Calculated properties

With DFT-r2SCAN, we obtain for MgZr2Pd2Zn2 (space group C2/m, no. 12) a Zr 4d partial density of states at the Fermi level per eV per Zr atom of 1.20, a Pd 4d partial density of states at the Fermi level per eV per Pd atom of 0.16 and a Zn 3d partial density of states at the Fermi level per eV per Zn atom of 0.013.

Calculations on LaAuZn2 (space group F-43m, no. 216) with DFT-r2SCAN yield a La 5d partial density of states at the Fermi level per eV per La atom of 0.85, a La 4f partial density of states at the Fermi level per eV per La atom of 0.087, an Au 5d partial density of states at the Fermi level per eV per Au atom of 0.057 and a Zn 3d partial density of states at the Fermi level per eV per Zn atom of 0.006.

Calculations on Pd3S (space group I-4, no. 82) with DFT-r2SCAN yield a Pd 4d partial density of states at the Fermi level per eV per Pd atom of 0.24 and a S 3p partial density of states at the Fermi level per eV per S atom of 0.31.

Calculations on SrCu3 (space group Pmmn, no. 59) with DFT-r2SCAN yield a Sr 4d partial density of states at the Fermi level per eV per Sr atom of 0.44 and a Cu 3d partial density of states at the Fermi level per eV per Cu atom of 0.077.

With DFT-r2SCAN, we obtain for Y2PS (space group P4/mmm, no. 123) an Y 4d partial density of states at the Fermi level per eV per Y atom of 0.46, a P 3p partial density of states at the Fermi level per eV per P atom of 0.084 and a S 3p partial density of states at the Fermi level per eV per S atom of 0.058.

With DFT-r2SCAN, we obtain for Ba3PtIn2 (space group C2/c) a Ba 5d partial density of states at the Fermi level per eV per Ba atom of 0.59, a Pt 5d partial density of states at the Fermi level per eV per Pt atom of 0.19, an In 5s partial density of states at the Fermi level per eV per In atom of 0.024 and an In 5p partial density of states at the Fermi level per eV per In atom of 0.88.

Calculations on CuNiSe4 (space group P21/c, no. 14) with DFT-r2SCAN yield a Cu 3d partial density of states at the Fermi level per eV per Cu atom of 0.42, a Ni 3d partial density of states at the Fermi level per eV per Ni atom of 0.23 and a Se 4p partial density of states at the Fermi level per eV per Se atom of 0.33.

Calculations on Zr3Rh (space group P4/mmm) with DFT-r2SCAN yield a Zr 4d partial density of states at the Fermi level per eV per Zr atom of 0.86 and a Rh 4d partial density of states at the Fermi level per eV per Rh atom of 0.66.